Simulation summary

Compound  Space group  Functional  Result
Zn4Mn5Te3O18  #15  r2SCAN+U  sizes of spin moments (with spin-orbit coupling, Mn) 4.10 μB
Bi2FeF8  #12  r2SCAN+U  sizes of spin moments (with spin-orbit coupling, Fe) 3.44 μB
FrNiI3  P63/mmc  r2SCAN+U+rVV10  sizes of spin moments (with spin-orbit coupling, Ni) 1.54 μB
RaCoCl4  I41/amd  r2SCAN+U+rVV10  sizes of spin moments (with spin-orbit coupling, Co) 2.59 μB
RbAmI6  #2  r2SCAN+rVV10  sizes of spin moments (with spin-orbit coupling, Am) 5.89 μB; net spin moment (with spin-orbit coupling) 5.90 μB per formula unit
NaWBr6  #15  r2SCAN+U+rVV10  sizes of spin moments (with spin-orbit coupling, W) 0.73 μB
Ta2CoAs  #38  r2SCAN meta-GGA  sizes of spin moments (with spin-orbit coupling, Co) 1.07 μB
LaNpCl6  #174  r2SCAN+U  sizes of spin moments (with spin-orbit coupling, Np) 3.66 μB; net spin moment (with spin-orbit coupling) 3.88 μB per formula unit
NiGa2Te4  P1  r2SCAN+rVV10  sizes of spin moments (with spin-orbit coupling, Ni) 1.11 μB
CmHO  F-43m  r2SCAN meta-GGA  sizes of spin moments (with spin-orbit coupling, Cm) 6.20 μB
Sr2HfTcO6  #225  r2SCAN meta-GGA  sizes of spin moments (with spin-orbit coupling, Tc) 1.62 μB
HfTi2Nb  #123  r2SCAN meta-GGA  sizes of spin moments (with spin-orbit coupling, Ti) 1.11 μB
Sr3NpO6  #148  r2SCAN meta-GGA  sizes of spin moments (with spin-orbit coupling, Np) 0.95 μB
BaAuCrTe3  #11  r2SCAN+rVV10  sizes of spin moments (with spin-orbit coupling, Cr) 3.24 μB
AgCu2ThCl8  P-1  r2SCAN+rVV10  sizes of spin moments (with spin-orbit coupling, Cu) 0.33 μB
AgRuTeO6  #163  r2SCAN meta-GGA  sizes of spin moments (with spin-orbit coupling, Ru) 1.42 μB
Fr2MoF6  I4/mmm  r2SCAN+U  sizes of spin moments (with spin-orbit coupling, Mo) 1.09 μB; net spin moment (with spin-orbit coupling) 2.00 μB per formula unit
AgBiF5  #15  r2SCAN meta-GGA  sizes of spin moments (with spin-orbit coupling, Ag) 0.44 μB
K2RaMnV2O8  P-3m1  r2SCAN+U  sizes of spin moments (with spin-orbit coupling, Mn) 4.23 μB; net spin moment (with spin-orbit coupling) 5.00 μB per formula unit
SrMnTa2N4  Cmcm  r2SCAN meta-GGA  sizes of spin moments (with spin-orbit coupling, Mn) 2.60 μB
HfFeIn5  #123  r2SCAN meta-GGA  sizes of spin moments (with spin-orbit coupling, Fe) 2.47 μB
HfCrAs  #189  r2SCAN meta-GGA  sizes of spin moments (with spin-orbit coupling, Hf) 0.22 μB; sizes of spin moments (with spin-orbit coupling, Cr) 2.70 μB; net spin moment (with spin-orbit coupling) 2.51 μB per formula unit
Zr2TiAu  #131  r2SCAN meta-GGA  sizes of spin moments (with spin-orbit coupling, Ti) 0.62 μB
CsAgMn2I8  #148  r2SCAN+U+rVV10  sizes of spin moments (with spin-orbit coupling, Ag) 0.16 μB; sizes of spin moments (with spin-orbit coupling, Mn) 4.39 μB; net spin moment (with spin-orbit coupling) 8.20 μB per formula unit
Ti3Rh2Sn3  #189  r2SCAN meta-GGA  sizes of spin moments (with spin-orbit coupling, Ti) 0.38 μB; net spin moment (with spin-orbit coupling) 0.49 μB per formula unit
Cs3NaPu2Cl9  #164  r2SCAN+rVV10  sizes of spin moments (with spin-orbit coupling, Pu) 4.87 μB
Hf3Zr3CrBi2  #189  r2SCAN meta-GGA  sizes of spin moments (with spin-orbit coupling, Cr) 2.53 μB; net spin moment (with spin-orbit coupling) 2.64 μB per formula unit
TaNi5Pt6  Cmmm  r2SCAN meta-GGA  sizes of spin moments (with spin-orbit coupling, Pt) 0.18 μB; net spin moment (with spin-orbit coupling) 4.47 μB per formula unit
iron-iodine boracite (Fe3B7O13I)  #219  r2SCAN+U  sizes of spin moments (with spin-orbit coupling, Fe) 3.45 μB
GdYbV2O8  #119  r2SCAN meta-GGA  sizes of spin moments (with spin-orbit coupling, Gd) 6.84 μB; sizes of spin moments (with spin-orbit coupling, Yb) 0.88 μB
Cs4NpO5  I4/m  r2SCAN+rVV10  sizes of spin moments (with spin-orbit coupling, Np) 0.92 μB
MnCuAu2  #123  r2SCAN meta-GGA  sizes of spin moments (with spin-orbit coupling, Mn) 4.18 μB; net spin moment (with spin-orbit coupling) 4.35 μB per formula unit